a dielectric-dependent hybrid with spin–orbit coupling gives LaGaO<sub>3</sub>/La<sub>0.5</sub>Y<sub>0.5</sub>Al<sub>0.25</sub>Sc<sub>0.75</sub>O<sub>3</sub> grown on SrTiO<sub>3</sub>(001) a valence-band edge of the first layer above that of the second layer of -0.113 eV, a computed bandgap of the first layer of 5.78 eV and a computed bandgap of the second layer of 6.43 eV.
r2SCAN gives La<sub>2</sub>MgNi<sub>3</sub>Sn<sub>4</sub> [#115] a second-order elastic constant C<sub>11</sub> of 147 GPa, a second-order elastic constant C<sub>12</sub> of 42.3 GPa, a second-order elastic constant C<sub>13</sub> of 70.0 GPa, a second-order elastic constant C<sub>33</sub> of 121 GPa, a second-order elastic constant C<sub>44</sub> of 42.9 GPa and a second-order elastic constant C<sub>66</sub> of 42.3 GPa.
MACE-MPA-0 (machine-learned potential) predicts that CrPt2In [P4/mmm] (-2.4% biaxial strain in the (001) plane) has an energy relative to the unstrained structure of 10.76 meV atom⁻¹ and a ⟨σ<sub>∥</sub>⟩ (tension positive) of -4.742 GPa.
PBEsol+DMFT at 600 K with a fixed double counting gives Heusler Co<sub>2</sub>SnTi [#225] a magnetic-ion character at the poorer band edge in DMFT, set to 0 if gapless or if a wide band determines the gap of 0.00 %.